DFT results

| Compound | Space group | Method | Result |
|---|---|---|---|
| tetragonal lithium molybdenum nitride Li6MoN4 | P42/nmc, #137 | r2SCAN+rVV10 | unit cell volume 213.0 Å³; number of formula units Z 2; volume per atom 9.680 Å³ |
| cubic lutetium selenide LuSe | F-43m, #216 | PET-OMAD-S (machine-learned potential) | unit cell volume (8 atoms) 232.1 Å³ |
| Sc2RhGe2 | P4/mbm | DFT-r2SCAN | unit cell volume (Z = 2) 173.9 Å³ |
| orthorhombic AsNThZn | Pmmn, #59 | DFT-r2SCAN | unit cell volume (8 atoms) 171.9 Å³; volume per atom 21.49 Å³ |
| monoclinic Al2As5B2In4Sb3 | C2, #5 | DFT (LDA) | unit cell volume 765.7 Å³; number of atoms in the cell 32 |
| orthorhombic nickel platinum germanide NiPtGe2 | Pmn21, #31 | DFT-r2SCAN | unit cell volume 119.8 Å³; number of atoms in the cell 8 |
| Zn2Ga3 | P-3m1 | DFT-r2SCAN | unit cell volume (Z = 1) 88.90 Å³ |
| TiSn3S7Se | Cm | PET-OMat-S+D3(BJ) (machine-learned potential) | unit cell volume 527.5 Å³; number of formula units Z 2; volume per atom 21.98 Å³ |
| tetragonal Fe-Zn compound FeZn | P4/mmm, #123 | SevenNet-l3i5 (machine-learned potential) | unit cell volume 25.50 Å³; number of atoms in the cell 2 |
| orthorhombic Cd3Hg2S2Te3 | Imm2, #44 | PBEsol+U | unit cell volume 608.3 Å³; number of atoms in the cell 20; volume per atom 30.42 Å³ |
| trigonal AlBe4C2N | P3m1, #156 | DFT-r2SCAN | unit cell volume (8 atoms) 61.76 Å³ |
| Na13Sc2As3 | P-3m1 | DFT-r2SCAN | unit cell volume 615.1 Å³; number of atoms in the cell 18; volume per atom 34.17 Å³ |